At the r²SCAN level, tetragonal Hf2Ru5B2As (P4/mbm) shows a states at the Fermi level of 0.30 per eV per atom.
According to r²SCAN, BaAuAl2 (R-3m) has an interband ε2 (3 eV) of 9.5 and an interband ε2 (5 eV) of 6.1.
At the r²SCAN level, monoclinic La3Sc2S7 (lanthanum scandium sulfide) (C2/m) shows an interband ε2 (3 eV) of 1.6 and an interband ε2 (5 eV) of 8.3.
According to r2SCAN+rVV10, hexagonal Ca2BiI (calcium bismuth iodide) (P6_3/mmc) has a magnetic moment of 0.00 μB/atom.